Calculations on Mn5Co2Al in P4/nmm with DFT-r2SCAN yield a unit cell volume of 207.0 Å³ and a number of atoms in the cell of 16.
With DFT (LDA), we obtain for ZnTe in F-43m a unit cell volume of 213.7 Å³ and a number of atoms in the cell of 8.